Simulation summary

Ga3Fe2La (No. 63) / r2SCAN meta-GGA / total magnetic moment per atom: 0.00 μB/atom
spinel Cr2FeO4 / r2SCAN+D4 (remark: in its own antiferromagnetic order) / total magnetic moment per atom: 0.00 μB/atom [expt.: saturation moment per atom = 0.12 μB (spinel, 4 K)]
SnCrF4 (No. 15) / r2SCAN+U / total magnetic moment per atom: 0.00 μB/atom
Co2H (P-3m1) / r2SCAN meta-GGA / total magnetic moment per atom: 1.12 μB/atom